First-principles data

| formula | space group | functional | result |
|---|---|---|---|
| Sc4AlN2S | #187 | r2SCAN | absorptive part of the interband relative permittivity at 0.5 eV 21; absorptive part of the interband relative permittivity at 0.75 eV 19; absorptive part of the interband relative permittivity at 1 eV 8.7; absorptive part of the interband relative permittivity at 1.25 eV 17; absorptive part of the interband relative permittivity at 1.5 eV 11; absorptive part of the interband relative permittivity at 2 eV 10 |
| La3Ga2 | P4/mbm | r2SCAN | absorptive part of the interband relative permittivity at 3 eV 7.4; absorptive part of the interband relative permittivity at 5 eV 7.9 |